{"compound": "Si3Ge5", "space_group": "P-43m", "method": "LDA", "unit cell volume [Å³]": 167.0, "number of atoms in the cell": 8, "volume per atom [Å³]": 20.88}
{"compound": "BaHN", "space_group": "I4mm", "method": "OFR2", "unit cell volume [Å³]": 101.0, "number of atoms in the cell": 6}
{"compound": "molybdenum triselenide (MoSe3)", "space_group": "Imma", "method": "PET-OMAD-S (machine-learned potential)", "volume of the unit cell (Z = 4) [Å³]": 350.5}
{"compound": "MgZnSSe", "space_group": "Pmm2", "method": "PBEsol", "unit-cell volume (4 atoms) [Å³]": 89.93}
{"compound": "SrBeSi2N4", "space_group": "P-62c", "method": "r2SCAN", "volume of the unit cell (Z = 2) [Å³]": 192.8}
{"compound": "Pt6ZnSb", "space_group": "P4/mmm", "method": "PBEsol", "unit cell volume (Z = 1) [Å³]": 123.2}
{"compound": "Ba2SrMgS4", "space_group": "P2/m", "method": "HSE06", "unit cell volume [Å³]": 219.5, "number of atoms in the cell": 8}
{"compound": "scandium oxide fluoride (ScOF)", "space_group": "R-3m", "method": "r²SCAN+rVV10", "volume of the unit cell (hexagonal axes) [Å³]": 193.0, "number of atoms in the cell": 18}